[r²SCAN] Rh5In3 in Cmmm: absorption of a small sphere in water (400 to 700 nm) = 16 μm²/μm³, absorption of a small sphere in water (700 to 1350 nm) = 4.6 μm²/μm³
[r²SCAN] Ag5ZnSn in P4/mmm, no. 123: absorption of a small sphere in water (400 to 700 nm) = 26 μm²/μm³, absorption of a small sphere in water (700 to 1350 nm) = 1.9 μm²/μm³
[r²SCAN] Sr2MgAg2 in C2/m: absorption of a small sphere in water (400 to 700 nm) = 41 μm²/μm³, absorption of a small sphere in water (700 to 1350 nm) = 4.4 μm²/μm³
[r²SCAN] Hf3Nb2B6 in Cmmm, no. 65: absorption of a small sphere in water (400 to 700 nm) = 13 μm²/μm³, absorption of a small sphere in water (700 to 1350 nm) = 6.0 μm²/μm³